Compound	Space group	Method	Result
Al2PSbO8	Cmmm, #65	PBEsol	cell volume V (24 atoms) 219.4 Å³
Pd3Ni5	P2/m	MEAM (force field)	cell volume V (Z = 1) 101.1 Å³
Cs3RbC4N4	Fmm2, #42	N12	cell volume V (48 atoms) 1452 Å³
Mg-Cu-Au-Zn compound Mg2CuAu3Zn10	Cm, #8	PBEsol	cell volume V 488.9 Å³; number of formula units Z 2; volume per atom 15.28 Å³
PbMo6Se6S2	P1, #1	r²SCAN	cell volume V (Z = 1) 316.9 Å³
RbAgC2N2	R-3m	r²SCAN	cell volume V (hexagonal axes, Z = 3) 483.9 Å³; volume per atom 26.88 Å³
KLaHf2O6	Amm2	PBE	cell volume V (20 atoms) 277.7 Å³
SbSeI	C2/m, #12	MACE-MPA-0+D3(BJ) (machine-learned potential)	cell volume V 376.1 Å³; number of formula units Z 4; volume per atom 31.34 Å³
Ca2Sc6O	Fm-3m	MACE-MPA-0 (machine-learned potential)	cell volume V 863.8 Å³; number of atoms in the cell 36
Ti-Cu compound TiCu	R-3m, #166	SevenNet-l3i5 (machine-learned potential)	cell volume V (hexagonal axes, Z = 3) 89.59 Å³
Zn-In compound Zn2In3	I-43d, #220	r²SCAN	cell volume V 956.0 Å³; number of formula units Z 8; volume per atom 23.90 Å³
Ni-In-Cu compound NiIn4Cu2	I4/mmm, #139	HSE06	cell volume V (Z = 2) 253.8 Å³
Ba3SrSi2O8	Amm2, #38	r²SCAN	cell volume V 379.5 Å³; number of formula units Z 2
strontium palladium tungsten oxide (Sr2PdWO6)	Fm-3m, #225	r²SCAN	cell volume V (40 atoms) 534.1 Å³; volume per atom 13.35 Å³
Li-Lu-Ir-Sn compound LiLuIr2Sn2	P63/mmc, #194	PBEsol	cell volume V 218.3 Å³; number of formula units Z 2
Sr5Ti4O11(O2)2	C2/m	r2SCAN+U	cell volume V (48 atoms) 593.3 Å³
C49 TiSi2	-	LDA	cell volume V 163.1 Å³; number of formula units Z 4; volume per atom 13.59 Å³
Cd5Zn2Se2Te5	R3m	SevenNet-0 (machine-learned potential)	cell volume V (hexagonal axes) 1363 Å³; number of atoms in the cell 42; volume per atom 32.45 Å³
Ti3NiSi4	Pm	PBEsol	cell volume V 109.9 Å³; number of atoms in the cell 8
LaNi2Ge2	I4/mmm	WC	cell volume V 170.0 Å³; number of formula units Z 2; volume per atom 17.00 Å³
SiGe2S6	C2	PBEsol	cell volume V (Z = 2) 396.5 Å³; volume per atom 22.03 Å³
Pb8Ti7GeO24	Pm-3m, #221	HSE06	cell volume V 478.8 Å³; number of atoms in the cell 40
CdIn4As4Se	R3m	r2SCAN+rVV10	cell volume V (hexagonal axes) 846.0 Å³; number of atoms in the cell 30
SnGe2C4Si	I-42m, #121	PBEsol	cell volume V (16 atoms) 198.8 Å³